Crystal, Space group, Theory, Unit-cell volume (Z = 4) [Å³], Volume per atom [Å³]
monoclinic AlInTeS2, "Cm, monoclinic", HSE06+D3(BJ), 498.5, 24.93